r2SCAN meta-GGA gives AgHfTe [#129] a conventional cell volume of 132.5 Å³ and a number of formula units Z of 2. r2SCAN+rVV10 predicts that NaAsTe<sub>2</sub> [#5] has a unit-cell volume (16 atoms) of 481.0 Å³ and a volume per atom of 30.06 Å³. DFT-LDA predicts that PbZnTe<sub>2</sub> [#156] has a unit cell volume (Z = 2) of 258.2 Å³. r2SCAN meta-GGA predicts that Sr3Pd3Sb [Cmcm] has a volume of the conventional unit cell of 731.1 Å³, a number of formula units Z of 4 and a volume per atom of 26.11 Å³.